Calculated properties

[r2SCAN] AlCuPtTa in F-43m: density of states within about 0.2 eV of the Fermi level = 0.450 states/eV per atom, mean Fermi velocity = 4.803 10⁵ m/s, shear modulus (Hill average) = 37.57 GPa, Young's modulus (Hill average) = 106.2 GPa, elastic constant C11 = 222.6 GPa, elastic constant C12 = 194.8 GPa
[r2SCAN] Ti5BaO11 in P2_1/c: energy of formation = -3.37 eV/atom
[r2SCAN] W2V in Fmmm: mean Bader basin volume (V) = 11.1 Å³, mean Bader basin volume (W) = 17.0 Å³
[the study of doping limits (r2SCAN, against HSE06's band edges)] BeZn3Se4 in P-43m: n-type doping limit below the conduction-band bottom = 0.42 eV
[HSE06] LiUF4 in C2/c: theoretical least direct gap = 2.95 eV
[r2SCAN+rVV10] strontium oxide (100) (Fm-3m) deposited on praseodymium nitride (100) (Fm-3m): work of separation = 1.68 J/m², shortest distance across = 2.59 Å, interface dipole = -1.20 eV
[r2SCAN+rVV10] LaSr3Ba2Te6 in C2/m: bulk modulus = 38 GPa
[r2SCAN] TiGe in Pnma: field gradient Vzz (Ti) = -0.80 ×10²¹ V/m², field gradient's asymmetry (Ti) = 0.43, quadrupole coupling size (Ti) = 4.79 MHz, highest NQR line (Ti) = 1.01 MHz, field gradient Vzz (Ge) = -5.58 ×10²¹ V/m², field gradient's asymmetry (Ge) = 0.94